Calculated properties

formula, space group, theory, remark, result
tetragonal niobium oxyphosphate (NbPO5), "P4/nmm, no. 129", PBEsol, -, E_form -2.54 eV per atom
tetragonal Al4Ta2Zr, "I4/mmm, no. 139", AM05, "doubtful: the average over energy may be far from the value at the Fermi level itself, and can even change the other way", DOS near E_F (about ±0.2 eV) 0.318 states/eV per atom
monoclinic Br3GeLa6Si2, "C2/m, no. 12", r2SCAN+rVV10, -, Fermi-level density of states 0.45 per eV per atom
Y3Co2In3, C2/m, r2SCAN, -, free-carrier plasma frequency 2.04 eV; √⟨v_F²⟩ 2.76 ×10⁵ m/s; ρλ 34.6 ×10⁻¹⁶ Ω m²; lowest Drude plasma frequency 1.51 eV; maximum plasma energy ħω_p 2.56 eV; ρλ product along the best axis 22.9 ×10⁻¹⁶ Ω m²